DFT results

When La6Ni2Ge in Immm, No. 71 is calculated with r2SCAN meta-GGA, the partial DOS of La 5d states at EF per eV and La atom is 0.92, the partial DOS of La 4f states at EF per eV and La atom is 0.097, the partial DOS of Ni 3d states at EF per eV and Ni atom is 0.28, the partial DOS of Ge 4s states at EF per eV and Ge atom is 0.024 and the partial DOS of Ge 4p states at EF per eV and Ge atom is 0.29.
When Cu2FeBr6 in C2/c, No. 15 is calculated with r2SCAN+U+rVV10, the partial DOS of Cu 3d states at EF per eV and Cu atom is 0.58, the partial DOS of Fe 3d states at EF per eV and Fe atom is 0.004 and the partial DOS of Br 4p states at EF per eV and Br atom is 0.20.
We ran r2SCAN meta-GGA on Zr4NiPd in Cmmm, No. 65 and found that its partial DOS of Zr 4d states at EF per eV and Zr atom is 0.68, its partial DOS of Ni 3d states at EF per eV and Ni atom is 0.56 and its partial DOS of Pd 4d states at EF per eV and Pd atom is 0.24.
When K3LiZn2F9 in P-3m1, No. 164 is calculated with r2SCAN meta-GGA, the partial DOS of Zn 3d states at EF per eV and Zn atom is 0.42 and the partial DOS of F 2p states at EF per eV and F atom is 0.21.
We ran r2SCAN meta-GGA on RhCu5Au4 in P4/mmm, No. 123 and found that its partial DOS of Rh 4d states at EF per eV and Rh atom is 1.80, its partial DOS of Cu 3d states at EF per eV and Cu atom is 0.17 and its partial DOS of Au 5d states at EF per eV and Au atom is 0.090.
When Nb3W2Mo2 in R-3m is calculated with r2SCAN meta-GGA, the partial DOS of Nb 4d states at EF per eV and Nb atom is 0.41, the partial DOS of W 5d states at EF per eV and W atom is 0.35 and the partial DOS of Mo 4d states at EF per eV and Mo atom is 0.33.
When La2Ni5Zn2 in R-3m, No. 166 is calculated with r2SCAN meta-GGA, the partial DOS of La 5d states at EF per eV and La atom is 0.50, the partial DOS of La 4f states at EF per eV and La atom is 0.064, the partial DOS of Ni 3d states at EF per eV and Ni atom is 0.44 and the partial DOS of Zn 3d states at EF per eV and Zn atom is 0.014.
When La2RhSn6 in Amm2 is calculated with r2SCAN meta-GGA, the partial DOS of La 5d states at EF per eV and La atom is 0.63, the partial DOS of La 4f states at EF per eV and La atom is 0.068, the partial DOS of Rh 4d states at EF per eV and Rh atom is 0.48, the partial DOS of Sn 5s states at EF per eV and Sn atom is 0.021 and the partial DOS of Sn 5p states at EF per eV and Sn atom is 0.31.